First-principles data

crystal, symmetry, method, remark, total magnetic moment per formula unit [μB]
VNi5P (vanadium nickel phosphide), P4/mmm, DFT (PBEsol), another spin order may be lower, 0.99
P2Se2S, Cm, vdW-DF3-opt2, -, 0.00
intermetallic W2Co3Cu, R-3m, HSEsol, another spin order may be lower, 6.90
Y2NiSi3 (yttrium nickel silicide), P6/mmm, r2SCAN meta-GGA, -, 0.00